## sapphire (alumina), calcium-vacancy pair (Ca_{Al}–V_{Al})
PBE0 results
remark: Ca_Al–v_Al(+3) can rearrange into a lower defect; the host may rearrange around Ca_Al–v_Al(+3); Ca_Al–v_Al(+2) can rearrange into a lower defect; the host may rearrange around Ca_Al–v_Al(+2); Ca_Al–v_Al can rearrange into a lower defect
transition level above valence band (+3/+2): 0.49 eV

## rhombohedral Al3ZnHf2(10-11) (R-3m)
r2SCAN results
adsorption energy of whole CH4 in r2SCAN: -0.31 eV

## alpha-dibismuth trimolybdenum dodecaoxide, bismuth self-interstitial (Bi_{i})
r2SCAN with HSE06 band edges results
remark: further charges may be stable
transition level above valence band (+3/+2): 2.70 eV
transition level below conduction band (+3/+2): 0.99 eV
transition level above valence band (+2/+1): 3.32 eV
transition level below conduction band (+2/+1): 0.36 eV

## tetragonal ZnRh5La2B2 (P4/mbm)
r2SCAN results
mean Bader charge (La): 1.41 e
mean Bader charge (Rh): -0.53 e
mean Bader charge (Zn): 0.17 e
mean Bader charge (B): -0.18 e

## rhombohedral CdRb4F6 (R-3c)
r2SCAN results
mean electron mass: 0.53 electron masses

## cubic AlTa6Sb (Pm-3)
r2SCAN results
volume: 18 Å³ per atom

## monoclinic SrGeP2O8 (C2/m)
r2SCAN results
energy of formation: -2.5 eV per atom

## monoclinic SrSbO3 (P2_1/c)
r2SCAN results
elastic constant (C46): 5.0 GPa

## Hg4GeS6 (Cc)
r2SCAN+rVV10 shifted to the HSE06 gap results
theoretical onset above band gap: 0.06 eV
onset of direct absorption at 10 per μm: 2.68 eV
direct absorption at 589 nm: 7.2 per μm
efficiency of an ideal solar cell 0.5 μm thick by direct absorption: 30.9 %

## tetragonal Zr2CuAs3 (P-4m2)
HSE06 results
lowest optical phonon at the zone centre (negative if imaginary): 69.95 cm⁻¹

## tetragonal ZnAgTi4(110) (P4/mmm), 6.2 Å film
r2SCAN results
density of states within about 0.2 eV of the Fermi level: 1.451 states/eV per atom

## orthorhombic K8Sb2Se (Immm)
HSE06 results
theoretical least direct gap: 1.16 eV
theoretical band gap with spin-orbit coupling: 1.01 eV
theoretical least direct gap with spin-orbit coupling: 1.07 eV